ScFePd$_{6}$ in P4/mmm by r2SCAN meta-GGA -> E$_{f}$ -0.5 eV/atom